When rhombohedral SbIO<sub>6</sub> (space group #148) (element: Sb) is calculated with r²SCAN+rVV10, the span of antimony-121 isomer shifts δ over all sites is 0.00 mm/s and the ¹²¹Sb Mössbauer quadrupole coupling is 0.88 mm/s.